Computed values

When ZrIr3(110) on CuAlS2(101) is calculated with r2SCAN+rVV10 (remark: this method failed a lab check: work of separation), the work of separation is 2.53 J/m².
When Bi(0001) on Hf(0001), coincidence cell 3 is calculated with r2SCAN+rVV10, the work of separation is 1.57 J/m², the shortest distance across is 2.87 Å and the contact potential is -0.798 eV.
We ran r2SCAN+rVV10 on CuScO2(11-22) on FeSe2(101) and found that its work of separation is 1.18 J/m², its shortest distance across is 2.01 Å and its interface dipole is -0.30 eV.
We ran r2SCAN+rVV10 on In(101) on SrNbO3(010) and found that its work of separation is 1.09 J/m², its shortest distance across is 3.44 Å and its contact potential is 1.63 eV.
When TiGe2(111) on Nb3Si(100) is calculated with r2SCAN+rVV10, the work of separation is 3.45 J/m², the shortest distance across is 2.42 Å and the contact potential is 0.85 eV.
We ran r2SCAN+rVV10 on Cmcm CaAg(010) on Pmn21 Cu2MgSiSe4(110) (remark: this method failed a lab check: work of separation) and found that its work of separation is 0.74 J/m².
When ZnSe(110) on K3As(0001) is calculated with r2SCAN+rVV10, the work of separation is 0.47 J/m², the shortest distance across is 2.33 Å and the interface dipole is 1.61 eV.
When the Au(001)–MoN(10−11) interface is calculated with r2SCAN+rVV10, the work of separation is 2.41 J/m², the work of adhesion (at most twice the metal's surface energy) is 2.41 J/m², the contact angle is 43.4 degrees and the spacing is 2.15 Å.